Calculated properties

r2SCAN with HSE06 band edges gives a Sn_Bi center in Ca2BiGaO6 (P21/c, monoclinic) (equilibrated with the crystal's decomposition phases) (remark: further charges may be stable) a charge-state +1 formation energy (E_F at the VB maximum) of 0.62 eV, a charge-state 0 formation energy (E_F at the VB maximum) of 1.55 eV and a charge-state -1 formation energy (E_F at the VB maximum) of 2.51 eV.